Compound & Space group & Functional & Excess energy of the non-polar reference phase over the polar crystal [meV per atom] \\
\hline
wurtzite-stannite Ag2ZnGeS4 & - & r2SCAN & 212 \\
wurtzite GeSi & P6$_{3}$mc & r2SCAN & 436 \\
MgSiP$_{2}$ & Pna2$_{1}$ & r2SCAN & 234 \\